With Boltzmann equation in r²SCAN+rVV10, we obtain for CsBaP [Pnma] (temperature: 300) an isotropically averaged lattice contribution to the thermal conductivity at 300 K (vdW-corrected r2SCAN) of 1.22 W/m·K, a minimum principal component of κph(300 K) from the BTE at the r²SCAN level of 0.96 W/m·K, a max-to-min anisotropy ratio of the phonon thermal conductivity at 300 K from r²SCAN BTE calculations of 1.55, a mean ratio of phonon line width to phonon frequency at 300 K (DFT-BTE, r2SCAN) of 2.01 % and a ratio of coherence conductivity κc to total lattice thermal conductivity κL at 300 K (BTE with the r2SCAN functional) of 6.81 %.